Simulation summary

When Cs3Ag3F13 (P1, No. 1) is calculated with DFT-r2SCAN, the total magnetic moment is 0.00 μB per formula unit.

When Sr2SiO3Br2 (I4/m) is calculated with DFT-r2SCAN, the total magnetic moment is 0.00 μB per formula unit.

We ran r2SCAN+D4 on Bi2AlS4Br (C2/m, No. 12) and found that its total magnetic moment is 0.00 μB per formula unit.

When YMnOs (Imma, No. 74) is calculated with DFT-r2SCAN, the total magnetic moment is 0.00 μB per formula unit.

When Na2GeTeO6 (P-31c) is calculated with DFT-PBE, the total magnetic moment is 0.00 μB per formula unit.

When MgMn19O20 (I-4, No. 82) is calculated with r2SCAN+U, the total magnetic moment is 5.00 μB per formula unit.

When platinum disulfide (PtS2) (Cmmm, No. 65) is calculated with r2SCAN+rVV10, the total magnetic moment is 0.00 μB per formula unit.

We ran DFT-r2SCAN on ThAu3N (P4/nmm) and found that its total magnetic moment is 0.00 μB per formula unit.

When FePSe (Pmn21, No. 31) is calculated with HISS (remark: doubtful: it relaxed to a cell whose proportions differ from the given one's by over 8%; other calculations of this phase find no net moment), the total magnetic moment is 1.00 μB per formula unit.

When CrMnPt6 (Fm-3m, No. 225) is calculated with DFT-PBE, the total magnetic moment is 4.7 μB per formula unit.

When Zr5Al3C (P63/mcm, No. 193) is calculated with DFT-r2SCAN, the total magnetic moment is 0.00 μB per formula unit.

When Cd3GaSbTe3 (R3m, No. 160) is calculated with r2SCAN+D3, the total magnetic moment is 0.00 μB per formula unit.

When Ba6Sr16Ca7 (I4/mmm, No. 139) is calculated with DFT-r2SCAN, the total magnetic moment is 0.00 μB per formula unit.

We ran DFT-r2SCAN on La2Si3 (P-1, No. 2) and found that its total magnetic moment is 0.00 μB per formula unit.

When LaHf3As4 (P63/mmc, No. 194) is calculated with r2SCAN+rVV10, the total magnetic moment is 0.00 μB per formula unit.

When Zn3Y2Mn (P4/mmm, No. 123) is calculated with DFT-HSE06 (remark: another spin order may be lower), the total magnetic moment is 3.87 μB per formula unit.